formula & space group & case & theory & oxygen adsorption energy calculated with the HSE06 hybrid functional [eV] & sulfur adsorption energy calculated with the HSE06 hybrid functional [eV] & HSE06 adsorption energy of O relative to that of S [eV] \\
\hline
SrGa2Te2Se2 & Cccm & (011) surface & the study of adsorption in HSE06 (starting from r2SCAN+rVV10's structures) & 1.23 & 0.28 & 0.95 \\